{"formula": "rhombohedral BBr2MgO3RbZn", "sg": "R3", "xc": "r2SCAN", "remark": "without LO-TO splitting", "highest Γ-point phonon frequency [cm⁻¹]": 1261}
{"formula": "rhombohedral Ta2ZnC (tantalum zinc carbide)", "sg": "R3m", "xc": "PET-OMat-S (machine-learned potential)", "remark": "without LO-TO splitting", "highest Γ-point phonon frequency [cm⁻¹]": 675}
{"formula": "CaMg2Bi2", "sg": "P-3m1", "xc": "r2SCAN+rVV10", "remark": "without LO-TO splitting", "highest Γ-point phonon frequency [cm⁻¹]": 242}
{"formula": "skutterudite As3Co", "xc": "revPBE+D3", "remark": "without LO-TO splitting", "highest Γ-point phonon frequency [cm⁻¹]": 341}
{"formula": "Nb4Mn", "sg": "I4/m", "xc": "PBEsol", "remark": "without LO-TO splitting", "highest Γ-point phonon frequency [cm⁻¹]": 257}
{"formula": "GeSiC", "sg": "Imm2", "case": "+1.5% uniaxial strain along [100]", "xc": "PBEsol", "remark": "without LO-TO splitting", "highest Γ-point phonon frequency [cm⁻¹]": 663}
{"formula": "tetragonal As2Ga3Sb", "sg": "I-4m2", "xc": "PET-OMat-S+D3(BJ) (machine-learned potential)", "remark": "without LO-TO splitting", "highest Γ-point phonon frequency [cm⁻¹]": 251}
{"formula": "cubic intermetallic YAu2Tl", "sg": "Fm-3m", "xc": "LDA", "remark": "without LO-TO splitting", "highest Γ-point phonon frequency [cm⁻¹]": 139}
{"formula": "monoclinic Pt2S3Se", "sg": "C2/m", "xc": "r2SCAN+rVV10", "remark": "without LO-TO splitting", "highest Γ-point phonon frequency [cm⁻¹]": 348}
{"formula": "Li3SbS4", "sg": "P-43m", "case": "+1% biaxial strain in the (001) plane, other dimensions held", "xc": "r2SCAN", "remark": "without LO-TO splitting", "highest Γ-point phonon frequency [cm⁻¹]": 386}
{"formula": "MgPt5As", "sg": "P4/mmm", "xc": "r2SCAN", "remark": "without LO-TO splitting", "highest Γ-point phonon frequency [cm⁻¹]": 269}
{"formula": "GaVMo3S8", "sg": "R3m", "xc": "r2SCAN", "remark": "has imaginary modes; without LO-TO splitting", "highest Γ-point phonon frequency [cm⁻¹]": 482}